When trigonal CdZn3S4 [P3m1, no. 156] is calculated with PBE, the unit cell volume is 172.4 Å³ and the number of atoms in the cell is 8.

We ran BEEF-vdW on monoclinic CdGeBr4 [C2/m, no. 12] and found that its cell volume (12 atoms) is 393.0 Å³.

We ran N12 on monoclinic La6IrRhO14 [C2/m, no. 12] (remark: doubtful) and found that its cell volume V is 620.8 Å³ and its number of atoms in the cell is 44.

When trigonal Rb6OTe2 [P-3m1, no. 164] is calculated with PBEsol+D4, the unit cell volume is 316.7 Å³ and the number of atoms in the cell is 9.

We ran PBEsol on monoclinic Zr4AlIn [Cm, no. 8] and found that its unit cell volume (48 atoms) is 998.3 Å³.

When monoclinic W2MoS5Se [Cm, no. 8] is calculated with SevenNet-0+D3(BJ) (machine-learned potential), the conventional cell volume (18 atoms) is 318.1 Å³.

We ran r2SCAN+U on monoclinic Ca9Ni8FeO18 [C2/m, no. 12] and found that its unit cell volume (72 atoms) is 806.4 Å³.

We ran LDA on AgZn2AlS4 [I-42m] and found that its unit cell volume is 310.5 Å³ and its number of formula units Z is 2.

We ran r2SCAN+rVV10 on monoclinic TiVTe4 [C2/m, no. 12] and found that its cell volume (12 atoms) is 319.3 Å³ and its volume per atom is 26.61 Å³.

We ran PW91 on TaInSe2 [P-6m2] and found that its unit cell volume (4 atoms) is 99.86 Å³.

We ran PBEsol on monoclinic PrGaSe2 [Pm, no. 6] and found that its cell volume (Z = 1) is 90.52 Å³.

When HfZrO4 [I-4m2] is calculated with PBEsol, the unit cell volume (12 atoms) is 167.9 Å³ and the volume per atom is 13.99 Å³.

When Ag4Hg2SiGeSe4Te4 [C2] is calculated with r²SCAN, the unit cell volume (32 atoms) is 931.0 Å³.

We ran r²SCAN on MgCdSSe [P3m1] and found that its volume of the conventional unit cell is 309.7 Å³ and its number of formula units Z is 3.

We ran rVV10 on monoclinic Ga2Te4S [C2/m, no. 12] and found that its unit-cell volume is 427.9 Å³ and its number of atoms in the cell is 14.

When Na2ThS3 [Immm] is calculated with HSEsol, the cell volume (Z = 2) is 279.2 Å³ and the volume per atom is 23.27 Å³.

When monoclinic SnPtS2Se2 [C2/m, no. 12] is calculated with HSE06+D3(BJ), the unit cell volume (12 atoms) is 260.4 Å³.

When Cs2HgSn [P3121] is calculated with r²SCAN, the volume of the unit cell (12 atoms) is 600.5 Å³.

We ran PET-OMat-S (machine-learned potential) on ZnHgSSe [P3m1] and found that its unit cell volume is 100.9 Å³ and its number of formula units Z is 1.

We ran PBEsol on Sr7In3N2 [Cmmm] and found that its cell volume V is 696.2 Å³ and its number of atoms in the cell is 24.

We ran r²SCAN on trigonal LiThAgAs2 [P3m1, no. 156] and found that its unit cell volume (5 atoms) is 112.4 Å³.

When trigonal TiSeTe [P-3m1, no. 164] is calculated with rVV10, the volume of the conventional unit cell (Z = 2) is 153.5 Å³ and the volume per atom is 25.58 Å³.

We ran PET-OMAD-S (machine-learned potential) on tetragonal Y2HfIn3 [P4/mmm, no. 123] and found that its cell volume V is 141.2 Å³ and its number of atoms in the cell is 6.

We ran r²SCAN on SrNbSbO6 [P312] and found that its conventional cell volume (9 atoms) is 131.0 Å³.